Simulation summary

At the r2SCAN+U level, Cr3Sb(PO4)4 (Pm) shows a bulk modulus of 65 GPa. At the r2SCAN+rVV10 level, Tl2PuBrCl4 (R-3m) shows a mean electron effective mass of 25.00 electron masses. According to r²SCAN, ScFe2BC (#63) has a field gradient Vzz (B) of 0.86 ×10²¹ V/m², a field gradient's asymmetry (B) of 0.16, a quadrupole coupling size (B) of 0.844 MHz, a highest NQR line (B) of 0.424 MHz, a field gradient Vzz (C) of -1.54 ×10²¹ V/m² and a field gradient's asymmetry (C) of 0.53. According to r2SCAN+rVV10, Ag3In (P63/mmc) has a formation energy of -0.06 eV per atom. According to DFT-LDA, Ag2CdSiS4 (Pmn21) has a hole mass (harmonic mean over directions) of 0.815 m_e. According to r2SCAN+U and HSE06, GaCrTeO6 (#102) has a largest shear thickness coupling k2 of 0.0 %, a largest clamped film e31f of 0.06 C/m² and a largest harvesting figure of 0.03 GPa. According to r²SCAN, PdSe2S2 (P-1) has a states at the Fermi level per eV per atom of its element (Pd 4d) of 0.49, a states at the Fermi level per eV per atom of its element (Se 4p) of 0.39 and a states at the Fermi level per eV per atom of its element (S 3p) of 0.43. According to EAM (force field), CoPt3Ni2 (#65) (remark: without LO-TO splitting) has a highest zone-center phonon frequency of 245 cm⁻¹. According to HSE03, CsIn5Bi2 (#156) (at the lattice parameters of CsNa5Bi2) has a calculated band gap of 0.00 eV. According to r²SCAN, LaCuAl3(101) surface (#107) (terminated by a half-occupied layer of La, with Al and Al beneath) has a work function of 3.05 eV. At the r2SCAN shifted to the HSE06 gap level, Tl2PbCuF6 (#2) shows a refractive index at 589 nm (nearly perpendicular to the ab plane) of 1.76, a refractive index at 589 nm (at 34° from a) of 1.82 and a refractive index at 589 nm (at 34° from b) of 1.82. At the r2SCAN+U level, the (10-13) surface of KScMo3O8 (P63mc) (remark: may be polar) shows a surface energy of 0.68 J/m².